Nb2WSe2S4 (space group Cm) was studied in r2SCAN+rVV10, where its volume of the unit cell equals 360.0 Å³, its number of atoms in the cell equals 18 and its volume per atom equals 20.00 Å³.

Mg2TiO4 (space group Imma) was studied in r²SCAN, where its unit cell volume (56 atoms) equals 597.0 Å³.

Fe₃Mn₃O₁₆P₄ (space group P-1, no. 2) was studied in r²SCAN, where its unit cell volume equals 604.2 Å³ and its number of formula units Z equals 2.

OS₃Si₂ (space group C2, no. 5) was studied in r2SCAN+D4, where its volume of the unit cell equals 241.6 Å³ and its number of formula units Z equals 2.